Computed values

Calculations on tetragonal GeLaPtRhSi (P4/nmm) with r²SCAN, harmonic yield a ratio of the lowest phonon gap's upper edge to its lower (1 if there is no gap) by r2SCAN of 1.33, a zero-point energy by r2SCAN of 31.1 meV per atom and a vibrational entropy at 298 K by r2SCAN of 172.0 J/(mol K). With r²SCAN, harmonic, we obtain for trigonal Li₅Ni₃Si₄ (P-3m1) a ratio of the lowest phonon gap's upper edge to its lower (1 if there is no gap) by r2SCAN of 1, a zero-point energy by r2SCAN of 56.8 meV per atom and a vibrational entropy at 298 K by r2SCAN of 245 J/(mol K). Calculations on Bi2O2S (Pnnm) (element: O) with r²SCAN+D4, harmonic yield a ratio of the lowest phonon gap's upper edge to its lower (1 if there is no gap) by r2SCAN of 1, a zero-point energy by r2SCAN of 40.5 meV per atom, a vibrational entropy at 298 K by r2SCAN of 162.5 J/(mol K), a harmonic heat capacity at 298 K by r2SCAN of 110.5 J/(mol K) and a mean frequency of O's vibrations by r2SCAN of 375 cm⁻¹. With r²SCAN, harmonic, we obtain for cubic MgP₄Zr₃ (Pm-3m) (at: R) a ratio of the lowest phonon gap's upper edge to its lower (1 if there is no gap) by r2SCAN of 1, a zero-point energy by r2SCAN of 41.4 meV per atom, a vibrational entropy at 298 K by r2SCAN of 218.4 J/(mol K) and a lowest phonon at R (negative if imaginary) by r2SCAN of 85 cm⁻¹.